Simulation summary

DFT (r2SCAN) gives cesium silver oxide (Cs3AgO) in R-3, #148 a cell volume (hexagonal axes, 30 atoms) of 1268 Å³ and a volume per atom of 42.26 Å³.
DFT (PBEsol) gives zincblende AlAs a cell volume (8 atoms) of 183.2 Å³.
SevenNet-l3i5 (machine-learned potential) predicts that the Cr-Tl compound Cr2Tl in I4/mmm, #139 has a cell volume of 81.12 Å³, a number of formula units Z of 2 and a volume per atom of 13.52 Å³.
SevenNet-0 (machine-learned potential) gives the Fe-Ga-Zn compound Fe5GaZn2 in P4/mmm, #123 a cell volume of 201.1 Å³ and a number of formula units Z of 2.
r²SCAN+rVV10 gives zirconium germanide (Zr2Ge) in I4/mcm, #140 a cell volume of 238.4 Å³, a number of formula units Z of 4 and a volume per atom of 19.87 Å³.
PET-MAD-S 1.6 (machine-learned potential) predicts that InGa2P3 in Imm2 has a cell volume (12 atoms) of 263.2 Å³.
DFT (r2SCAN) gives Be3CdSe3Te in R3m, #160 a cell volume (hexagonal axes) of 510.7 Å³, a number of formula units Z of 3 and a volume per atom of 21.28 Å³.
PET-MAD-S 1.6 (machine-learned potential) predicts that Ta3Nb in Cmcm has a cell volume (16 atoms) of 291.1 Å³.
r²SCAN+rVV10 predicts that Zr2Pt3Se10 in C2/m has a cell volume of 702.0 Å³ and a number of formula units Z of 2.
DFT (PBE) predicts that Sn2SeTe in R-3m has a cell volume (hexagonal axes) of 363.0 Å³ and a number of formula units Z of 3.
DFT (r2SCAN) predicts that Ca3LaAu2 in P21/m has a cell volume of 353.3 Å³ and a number of atoms in the cell of 12.
DFT (PBEsol) gives scandium aluminum indium nitride (Sc3AlInN5) in Imm2, #44 a cell volume of 219.1 Å³, a number of formula units Z of 2 and a volume per atom of 10.96 Å³.